r2SCAN predicts that Sc6MnZnN2 (space group R32) (remark: another spin order may be lower) has a net moment per formula unit of 4.47 μB. r2SCAN gives CuMg6ZnO8 (space group P4/mmm) a net moment per formula unit of 0.00 μB. r2SCAN gives RbSrVO4 (space group P2_12_12_1) a net moment per formula unit of 0.00 μB. r2SCAN+rVV10 predicts that YMg6Zr (space group P4/mmm) has a net moment per formula unit of 0.00 μB.